Simulation summary

r2SCAN run on tetragonal Ni5Rh2Cu intermetallic [I4/mmm, #139] finished: saturation magnetization = 0.69 T, spin polarization P at the Fermi energy = -56 %
r2SCAN run on Ni2Pd4Zn [C2/m] finished: saturation magnetization = 0.28 T, spin polarization P at the Fermi energy = -69 %
r²SCAN+rVV10 run on tetragonal cesium vanadium telluride Cs4VTe4 [P42/nmc, #137] finished: saturation magnetization = 0.027 T
r2SCAN run on tetragonal Ti4MnAl3 intermetallic [P4/mmm, #123] finished: saturation magnetization = 0.047 T, spin polarization P at the Fermi energy = -17 %
r²SCAN+U run on NaV(SO4)2 [R-3] finished: saturation magnetization = 0.16 T
r2SCAN run on CaYIr6B4 [Pmmm] finished: saturation magnetization = 0.013 T, spin polarization P at the Fermi energy = 7 %
r²SCAN+rVV10 run on monoclinic potassium neptunium vanadium sulfide K2Np2VS6 [C2/m, #12] finished: saturation magnetization = 0.36 T
r2SCAN run on CaLa4Mg5 [P4/mmm] finished: saturation magnetization = 0.005 T, spin polarization P at the Fermi energy = 15 %
r2SCAN run on hexagonal ScHf intermetallic [P-6m2, #187] finished: saturation magnetization = 0.054 T, spin polarization P at the Fermi energy = -1 %
r2SCAN run on tetragonal Ca4LaZn5 intermetallic [P4/mmm, #123] finished: saturation magnetization = 0.011 T, spin polarization P at the Fermi energy = 5 %
r2SCAN run on LuO6RuSr2 double perovskite finished: saturation magnetization = 0.00 T, energy by which FM order is favored over the best competing order = -39 meV per magnetic atom
r2SCAN run on orthorhombic Ni14RhPt intermetallic [Amm2, #38] finished: saturation magnetization = 0.74 T, spin polarization P at the Fermi energy = -69 %
r2SCAN run on orthorhombic vanadium manganese boride VMnB2 [Amm2, #38] finished: saturation magnetization = 0.70 T, spin polarization P at the Fermi energy = 25 %
r²SCAN+rVV10 run on monoclinic BrMnSe2 [C2/m, #12] finished: saturation magnetization = 0.37 T, spin polarization P at the Fermi energy = 73 %
r²SCAN+U run on monoclinic strontium iron plutonium oxide Sr2FePuO6 [P21/c, #14] finished: saturation magnetization = 0.69 T
r2SCAN run on orthorhombic lithium rhodium oxide Li2RhO3 [Fddd, #70] finished: saturation magnetization = 0.22 T, spin polarization P at the Fermi energy = -100 %
r²SCAN+rVV10 run on monoclinic thallium uranium tin telluride Tl2U2SnTe6 [C2/m, #12] finished: saturation magnetization = 0.11 T, spin polarization P at the Fermi energy = 100 %
r2SCAN run on rhombohedral Eu6O12Po [R-3, #148] finished: saturation magnetization = 1.50 T
r2SCAN run on monoclinic barium strontium tantalum oxide Ba2SrTaO6 [C2/m, #12] finished: saturation magnetization = 0.071 T, spin polarization P at the Fermi energy = -100 %
r2SCAN run on hexagonal ZrCoIn intermetallic [P-62m, #189] finished: saturation magnetization = 0.076 T, spin polarization P at the Fermi energy = -11 %
r2SCAN run on monoclinic yttrium niobium gallium carbide Y2Nb4Ga3C3 [C2/c, #15] finished: saturation magnetization = 0.039 T, spin polarization P at the Fermi energy = 12 %
r²SCAN+U run on monoclinic francium tungsten fluoride Fr2WF7 [C2/c, #15] finished: saturation magnetization = 0.059 T
r2SCAN run on triclinic H2MnNpO6 [P-1, #2] finished: saturation magnetization = 0.44 T
r2SCAN run on cuprosklodowskite (CuU2Si2O10(OH)2·6H2O) finished: saturation magnetization = 0.030 T